A neutral Zr-site vacancy (site 1 of 2) in hexagonal ZrSe₂ [#194] (periodic cell with 36 atoms) was studied in r²SCAN+D3(BJ), where its mean outward shift of the defect site's first shell of neighbours equals -0.264 Å and its largest shift of a host atom equals 0.949 Å.

Within r²SCAN, a neutral Ga-site vacancy in hexagonal Mn₄ZnGaC₂ [#187] (periodic cell with 32 atoms) is found to have a mean outward shift of the defect site's first shell of neighbours of -0.010 Å and a largest shift of a host atom of 0.032 Å.

Within r²SCAN, a neutral Bi-on-Sb antisite defect in hexagonal Pt₂BiSb [#187] (periodic cell with 32 atoms) is found to have a mean outward shift of the defect site's first shell of neighbours of 0.082 Å and a largest shift of a host atom of 0.086 Å.

Within r²SCAN+rVV10, a neutral I vacancy (site 2 of 2) in Sn3Br2I4 [P-3m1] (36-atom cell) is found to have a mean outward shift of the defect site's first shell of neighbours of -0.291 Å and a largest shift of a host atom of 0.391 Å.